First-principles data

| formula | space group | theory | states at the Fermi level [per eV per atom] |
|---|---|---|---|
| Au3InSn | Pmmn | DFT (r2SCAN) | 0.37 |
| Sc3Zr3RhTe2 | P-62m | DFT (r2SCAN) | 0.66 |
| intermetallic LaNiGa2Al4 | P4/mmm, no. 123 | DFT (r2SCAN) | 0.18 |
| intermetallic MoNi2Pt2 | C2/m, no. 12 | DFT (r2SCAN) | 0.79 |